| Crystal | Symmetry | Theory | Remark | Result |
|---|---|---|---|---|
| TaO(PO4) | Pnma, orthorhombic | HSE06 hybrid DFT | - | calculated Eg (direct) 4.60 eV; calculated band gap in the presence of spin-orbit coupling 4.55 eV; calculated lowest direct energy gap with spin–orbit effects 4.55 eV |
| ordered inverse spinel Zn2SnO4 | P4122, tetragonal | HSE06 hybrid DFT | - | calculated Eg (direct) 3.26 eV; calculated band gap in the presence of spin-orbit coupling 3.26 eV; calculated lowest direct energy gap with spin–orbit effects 3.26 eV |
| NbMoO4 | Cmmm, orthorhombic | HSE06 hybrid DFT | - | calculated Eg (direct) 1.09 eV |
| KYP4O12 | P21 | HSE06 hybrid DFT | - | calculated Eg (direct) 7.47 eV; calculated band gap in the presence of spin-orbit coupling 7.44 eV |
| NaTlIn2I8 | I-4m2, tetragonal | r2SCAN+rVV10 | - | calculated Eg (direct) 2.64 eV; calculated band gap in the presence of spin-orbit coupling 2.25 eV |
| Tl2Ti4O9 | C2/m, monoclinic | HSE06 hybrid DFT | - | calculated Eg (direct) 4.12 eV |
| Dy2O2S | P-3m1, trigonal | HSE06 hybrid DFT | 4f levels left out | calculated Eg (direct) 4.35 eV |
| Ba2Fe2As4O11 | I4/mcm, tetragonal | HSE06 hybrid DFT | - | calculated Eg (direct) 3.76 eV |
| C4O8N8Cl4 | P21/c, monoclinic | HSE06 hybrid DFT | - | calculated Eg (direct) 2.62 eV |
| KNaCdSnS4 | I-4, tetragonal | HSE06 hybrid DFT | - | calculated Eg (direct) 3.00 eV; calculated band gap in the presence of spin-orbit coupling 3.00 eV; calculated lowest direct energy gap with spin–orbit effects 3.00 eV |
| Tb3Au3Sb4 | I-43d | HSE06 hybrid DFT | 4f levels left out | calculated Eg (direct) 1.12 eV; calculated band gap in the presence of spin-orbit coupling 0.85 eV; calculated lowest direct energy gap with spin–orbit effects 1.00 eV |
| TaMnIrGa | F-43m, cubic | HSE06 hybrid DFT | - | calculated Eg (direct) 1.90 eV; calculated band gap in the presence of spin-orbit coupling 0.90 eV; calculated lowest direct energy gap with spin–orbit effects 1.75 eV |